DFT results

compound & symmetry & system & theory & remark & result \\
\hline
trigonal CaMg2SbAs & P3m1 & - & r²SCAN and r²SCAN+rVV10 & - & refractive indices for light polarised (across c) 2.877; refractive indices for light polarised (along c) 2.945 \\
rhombohedral CsLaTl2I6 & R3 & - & WC & - & lowest optical phonon at the zone centre (negative if imaginary) 24.88 cm⁻¹ \\
monoclinic ZnTi(BO3)2 & P21/c & O vacancy defect, at (0.06, 0.67, 0.9), Wyckoff 4e, for the growth condition that minimizes the defect's E_f & r²SCAN with HSE06 band edges & further charges may be stable & formation energy with Fermi level at valence band top (charge +2) -4.63 eV; formation energy with Fermi level at valence band top (charge +1) -1.17 eV; formation energy with Fermi level at valence band top (charge 0) 2.32 eV \\
MgAuZn2Se4 & I-42m & - & DFT (PBEsol) & - & volume 23.8 Å³/atom \\
scheelite LuNbO4 & - & +1% isotropic strain within the (001) plane & DFT (PBEsol) & - & energy relative to the unstrained cell 2.599 meV/atom; mean in-plane stress, positive in tension 3.495 GPa \\
trigonal MgLaPt2Al2 & P-3m1 & - & HSE06 hybrid DFT & - & bulk modulus 101 GPa \\
monoclinic RbTiSnCl6 & C2 & - & r²SCAN+U+rVV10 shifted to the HSE06 gap & - & refractive index at 589 nm (nearly perpendicular to the ab plane) 1.83; refractive index at 589 nm (along b) 1.86; refractive index at 589 nm (at 8° from a) 2.02 \\
monoclinic ordered Bi2Te1.5S1.5 & Cm & (100) surface & r²SCAN+rVV10 & - & surface energy 0.15 J/m2 \\
BaSc2F8 & C2/m & at 300 K & r2SCAN meta-GGA & - & median free path (heat carriers) 8.4 nm; median speed (heat carriers) 2.8 km/s; median lifetime (heat carriers) 3.0 ps \\
Sr2Ca3Rh2 & C2/m & - & r2SCAN meta-GGA & - & energy of formation -0.24 eV/atom \\
brannerite-type MgV2O6 & - & - & r2SCAN meta-GGA & - & percent change of axes for 1 percent of volume (a) 0.28; percent change of axes for 1 percent of volume (b) -0.11; percent change of axes for 1 percent of volume (c) 0.49 \\
tetragonal ScAl5N6 & P-4m2 & +1.6% isotropic strain within the (110) plane & DFT (PBEsol) & - & lowest optical phonon at the zone centre (negative if imaginary) 115.8 cm⁻¹; mean lattice thermal conductivity at 300 K 94.69 W/(m K); lattice thermal conductivity across the c axis at 300 K 120.6 W/(m K); lattice thermal conductivity along the c axis at 300 K 42.91 W/(m K); mean lattice thermal conductivity at 300 K with a single isotope of each element 94.76 W/(m K) \\